Compound; Space group; Theory; Remark; Hole conductivity effective mass (directional harmonic mean) [mₑ]
Sn2VHfO8; Immm; vdW-DF2; doubtful; 3.937
CaMgCd2O4; Cmmm; HSE06 hybrid DFT; doubtful; 0.686